Simulation summary

[DFT-PBEsol] Al5As4Sb (space group I-4m2): cell volume = 482.4 Å³, number of formula units Z = 2
[DFT-PBE] cubic B4SbAs3 (space group P-43m): volume of the conventional unit cell (8 atoms) = 120.4 Å³
[r2SCAN+rVV10] cubic Cs3SbTe4 (space group I-43m): unit cell volume (Z = 2) = 744.0 Å³
[DFT-r2SCAN] triclinic K2V4O10(SeO3) (space group P1): cell volume = 332.6 Å³, number of formula units Z = 1
[DFT-PBE] tetragonal Ti2Cd (space group I4/mmm): unit-cell volume (6 atoms) = 111.0 Å³, volume per atom = 18.49 Å³
[r2SCAN+U] triclinic Sr3Mn3W2O12 (space group P1): volume of the unit cell (Z = 1) = 251.0 Å³
[DFT-PBEsol] CaHfPt2 (space group P4/mmm): cell volume (4 atoms) = 78.28 Å³
[DFT-r2SCAN] VRu3Ir2 (space group P1): unit-cell volume (Z = 4) = 326.6 Å³
[PBE+D3] hexagonal Sc3In (space group P63/mmc): volume of the unit cell (Z = 2) = 178.0 Å³
[PET-OMat-S (machine-learned potential)] trigonal TaWSi3C5 (space group P3m1): unit cell volume = 117.3 Å³, number of atoms in the cell = 10
[DFT-r2SCAN] LaPt2Al2 (space group P4/nmm): cell volume V = 195.0 Å³, number of formula units Z = 2
[DFT-HSE06] tetragonal TiMoN (space group P4/nmm): conventional cell volume = 69.48 Å³, number of formula units Z = 2
[PBE+U] monoclinic double perovskite strontium gadolinium tantalate: conventional cell volume (20 atoms) = 294.2 Å³
[DFT-PBE] monoclinic ScNb2VB4 (space group Pm): volume of the conventional unit cell = 89.66 Å³, number of formula units Z = 1, volume per atom = 11.21 Å³
[DFT (LDA)] wurtzite CdS (space group P63mc): cell volume = 96.26 Å³, number of formula units Z = 2, volume per atom = 24.07 Å³
[r2SCAN+rVV10] monoclinic CsSc3Te5 (space group P21/m): volume of the unit cell = 591.5 Å³, number of atoms in the cell = 18, volume per atom = 32.86 Å³